- TiPbBa2O6 (Fm-3m): r2SCAN+rVV10 volume of the unit cell (40 atoms) 559.6 Å³
- NdTa2O6F (Imma): r2SCAN+rVV10 unit cell volume (Z = 4) 567.2 Å³, volume per atom 14.18 Å³
- KRb4H5 (R-3m): TM unit cell volume (hexagonal axes, 30 atoms) 754.8 Å³, volume per atom 25.16 Å³
- Ti3TaC3 (Cmcm): PET-MAD-S 1.6 (machine-learned potential) conventional cell volume (Z = 4) 326.2 Å³, volume per atom 11.65 Å³
- Eu2IrPt3 (R-3m): MACE-MPA-0 (machine-learned potential) unit cell volume (hexagonal axes) 349.6 Å³, number of atoms in the cell 18, volume per atom 19.42 Å³
- Al8Ni4Lu (I4/mmm): r²SCAN unit cell volume 362.7 Å³, number of atoms in the cell 26
- Cu4Pt (I4/m): r²SCAN volume of the unit cell (Z = 2) 123.3 Å³
- BaTeF8 (I-4): r²SCAN unit-cell volume (20 atoms) 341.2 Å³
- Nb2Ta2Ti3 (C2/m): r²SCAN volume of the unit cell 248.8 Å³, number of atoms in the cell 14
- Mo2SSe3 (P3m1): GFN1-xTB (tight binding) (remark: doubtful: it relaxed to a cell whose proportions differ from the given one's by over 8%) volume of the conventional unit cell 117.6 Å³, number of formula units Z 1
- AlNi16Co6Lu6 (P3m1): r²SCAN unit cell volume 404.0 Å³, number of formula units Z 1
- Zr6GaSi (P-6m2): PET-OMAD-S (machine-learned potential) cell volume (8 atoms) 157.1 Å³